compound & symmetry & case & theory & remark & result \\
\hline
MnCuTe$_3$ & P$\bar{1}$, no. 2 & - & r2SCAN+rVV10 & - & density of states at the Fermi level with spin-orbit coupling 0.28 per eV per atom \\
C$_{10}$H$_{10}$N$_4$O$_6$ & Fdd2, no. 43 & - & r2SCAN+rVV10 & - & number of electrons in occupied 2p states per N atom 2.6; barycentre of the filled part of the N 2p band referenced to the valence band edge E$_v$ -7.02 eV \\
InMnBr$_3$ & Pnma, no. 62 & - & r2SCAN+U+rVV10 & - & number of electrons in occupied 3d states per Mn atom 5.2; barycentre of the filled part of the Mn 3d band referenced to the valence band edge E$_v$ -4.03 eV; number of electrons in occupied 5s states per In atom 1.9; barycentre of the filled part of the In 5s band referenced to the valence band edge E$_v$ -2.55 eV; number of electrons in occupied 5p states per In atom 0.9; number of electrons in occupied 4p states per Br atom 5.5 \\
HfSi2C3 & Imm2 & (100) surface, 4.8 Å film & HISS & - & calculated smallest direct gap 0.936 eV \\
La$_2$OCl & R$\bar{3}$m, no. 166 & - & HSE03+SOC & - & calculated VBM–CBM gap 0.0 eV \\
MgSn$_5$S$_4$Te$_2$ & P3m1, no. 156 & - & PBEsol & without LO-TO splitting & highest phonon wavenumber at q = 0 (without LO–TO splitting) 298 1/cm \\
Ru$_3$Mo & P$\bar{6}$m2, no. 187 & - & r2SCAN & - & magnetic moment 0.0 μB per atom \\
CrTi/amorphous Al$_2$O$_3$ gate stack & - & - & r2SCAN & a learned potential made the glass; this method failed a lab check: effective work function on HfO₂ & effective gate work function φ$_m$,eff 3.697 eV \\